DFT results

Zr₂Ta₂C₃ (space group C2/m) was studied in r2SCAN, where its surface energy γ of the lowest-energy face in its most stable termination at the carbon-rich limit equals 2.38 J/m².